DFT results

With r²SCAN+rVV10, against HSE06's band edges, we obtain for a Mn_Mg center in monoclinic Mg₃Se₂S (Cc) a donor ionization energy of 3.40 eV and a trap depth of the deepest defect level, relative to the nearest band edge of 0.45 eV.

With r2SCAN, we obtain for substitutional O on the As site at the Al₀.₂₅Ga₀.₇₅As/GaAs(001) interface (1.56 x 10^14 cm^-2) an energy at the As site in bulk GaAs relative to the main interface site of 0.53 eV, an energy change on moving the impurity from the main interface site to the arsenic site in the eighth atomic layer of GaAs of 0.53 eV, an energy difference ΔE when replacing As in the fourth GaAs atomic layer, measured from the main interface site of 0.54 eV, an energy difference ΔE (As site in the 2nd GaAs atomic plane minus main interfacial site) of 0.54 eV, an energy difference ΔE for As-site substitution in the first Al₀.₂₅Ga₀.₇₅As atomic layer, measured from the main interface site of 0.00 eV and an energy at the As site in bulk Al₀.₂₅Ga₀.₇₅As relative to the main interface site of 0.01 eV.

With PET-OMat-S (machine-learned potential), we obtain for NaInS2 (R3m) a C44 of 9.30 GPa, a Poisson's ratio νH in the Hill approximation of 0.316, a polycrystalline longitudinal elastic wave velocity vl of 4.335 km s⁻¹, a shear sound speed (polycrystalline) of 2.247 km s⁻¹ and a ΘD (elastic) of 267.5 K.

Calculations on YRuAl (Pbcm) with r2SCAN yield an ε1 at 633 nm of -0.90 and an ε″(633 nm) of 20.

With r2SCAN, we obtain for BaPt2ZnAl (I-4m2) an imaginary part of the interband dielectric function at 0.5 eV of 42, an imaginary part of the interband dielectric function at 0.75 eV of 33, an imaginary part of the interband dielectric function at 1 eV of 32, an imaginary part of the interband dielectric function at 1.25 eV of 26, an imaginary part of the interband dielectric function at 1.5 eV of 23 and an imaginary part of the interband dielectric function at 2 eV of 12.

With r²SCAN+D3(BJ), we obtain for beta-hafnium nitride bromide (R3̄m) (remark: without LO-TO splitting) a highest optical phonon frequency at Γ of 616 1/cm.

Calculations on face-centered cubic gadolinium with r2SCAN yield a shear modulus of 18.5 GPa, a modulus of elasticity of 47.0 GPa, a Poisson's ratio ν of 0.27, a ρ of 7.50 g cm⁻³, a modulus of hydrostatic compression of 34.0 GPa and a universal anisotropy index A^U of 2.4. Experimentally, Gd (P63/mmc) has a bulk modulus of 38.3 GPa (298 K, isothermal). Experimentally, Gd (hexagonal, P63/mmc) has a shear modulus of 21.8 GPa. Experimentally, Gd (phase not stated) has a density of 7.9 g/cm³ (one of several solid forms). Experimentally, Gd (α (hcp), P63/mmc) has a Young's modulus of 54.8 GPa (300 K). Experimentally, Gd (α, P63/mmc) has a Poisson's ratio of 0.259 (298 K).

Calculations on orthorhombic Ba₂CaPd₂ (Immm) with r2SCAN yield a free-carrier plasma energy without interband screening of 2.89 eV, a minimum unscreened plasma energy over polarizations of 2.47 eV, a lowest plasmon excitation energy of 5.35 eV, a Q_LSP (−ε′/ε″) at 633 nm of 0.08, a solar absorptivity of the opaque material of 50 % and a T_lum (film thickness 10 nm) of 41 %.

Calculations on monoclinic Ba₂LaBiO₆ (C2/m) with r2SCAN yield an energy above the convex hull of 0.0 meV/atom, an energy of cohesion of 5.33 eV/atom, a ρ of 7.00 g cm⁻³ and a formation energy per atom including spin-orbit coupling of -2.553 eV/atom.

Calculations on hexagonal Zr₆RuBi₂ (P6̄2m) with r2SCAN yield a C11 of 180 GPa, a C12 of 91.3 GPa, a C13 of 74.1 GPa, a C33 of 176 GPa and a C44 of 67.9 GPa.

Calculations on monoclinic NiGa₂Cl₈ (C2/c) (300 K) with r²SCAN+U+rVV10 yield a wavenumber below which modes carry 50% of the heat in a polycrystal with 100 nm grains of 35 1/cm and a wavenumber below which modes carry 90% of the heat in a polycrystal with 100 nm grains of 117 1/cm.

With r2SCAN, we obtain for orthorhombic Ba₂TaO₃N (Immm) a Vzz(Ba) of -5.37 ×10²¹ V/m², an asymmetry parameter η of the Ba EFG tensor of 0.89, a magnitude of e²qQ/h at the Ba site of 30.7 MHz, a highest pure quadrupole resonance frequency of barium of 17.2 MHz, a Vzz(Ta) of -29.1 ×10²¹ V/m² and an asymmetry parameter η of the Ta EFG tensor of 0.81.

With r²SCAN+rVV10, we obtain for SiAlYON glass (20.6 at.% Si, 9.1 at.% Al, 8.4 at.% Y, 50.7 at.% O and 11.1 at.% N) (remark: a learned potential made the glass) an optical dielectric constant of 2.98 and a relative permittivity εr (static) of 8.28.

With r2SCAN, we obtain for tetragonal YAuIn₅ (P4/mmm) a ħω_p of 5.69 eV, a root mean square (RMS) electron velocity on the Fermi surface of 9.16 ×10⁵ m/s, a resistivity–mean free path product (ρλ) of 14.6 ×10⁻¹⁶ Ω m², a lowest free-carrier plasma energy of 4.97 eV, a highest plasma frequency ωp in any direction of 6.02 eV and a resistivity–mean free path product along the best axis of 13.3 ×10⁻¹⁶ Ω m².

Calculations on orthorhombic Cu₂SiSe₂Te (Imm2) with MS2 yield a calculated min. direct gap of 0.526 eV.

With r²SCAN + spin-orbit coupling, we obtain for Ni2RhCu2 (C2/m) a m_orb(Ni) for M ∥ b of 0.048 μB.